Computed values

formula & symmetry & functional & formation enthalpy [eV atom⁻¹] \\
\hline
AgLaSrGe & F$\bar{4}$3m & r2SCAN meta-GGA & -0.6 \\